Computed values

Compound & Symmetry & Method & Unit cell volume (Z = 2) [Å³] \\
\hline
stishovite (SiO2) & P42/mnm & CHGNet 0.3.0 (machine-learned potential) & 48.23 \\